Calculated properties

Crystal; Space group; Method; Reflectivity for light of wavelength 450 nm [%]; Reflectivity for light of wavelength 550 nm [%]; Reflectivity for light of wavelength 633 nm [%]; Reflectivity for light of wavelength 650 nm [%]
Ca3AgGe3; Cmcm, no. 63; r2SCAN; 48; 46; 48; 48
ThRu3B2; P6/mmm, no. 191; r2SCAN; 45; 50; 47; 46
Ba6Pt2Au; P-31m, no. 162; r2SCAN+rVV10; 35; 50; 56; 56
Sr2Ir3Ge; R-3m, no. 166; r2SCAN; 60; 65; 68; 67
Cu3Au8Ga2; P2/m; r2SCAN; 58; 73; 83; 84
CaYNi2As2; P-3m1, no. 164; r2SCAN; 32; 46; 39; 41
Zr3RuO; Cmcm, no. 63; r2SCAN; 50; 50; 52; 52
PtAu2Sn2Bi2; C2/m, no. 12; r2SCAN; 73; 74; 77; 77